First-principles data

CaCdGe2N4 (Pc) was studied in r²SCAN+rVV10, where its unit cell volume (Z = 2) equals 213.6 Å³ and its volume per atom equals 13.35 Å³.

As4Se3 (Pnma) was studied in HSE06+D3, where its unit cell volume equals 718.8 Å³ and its number of atoms in the cell equals 28.

Within r2SCAN, tetragonal GaIn2N3 (I4/mmm, No. 139) is found to have a unit cell volume (12 atoms) of 140.6 Å³ and a volume per atom of 11.72 Å³.

orthorhombic Pb2Hf2CGe3 (Pmm2, No. 25) was studied in HSE06, where its unit cell volume (Z = 1) equals 207.3 Å³ and its volume per atom equals 25.92 Å³.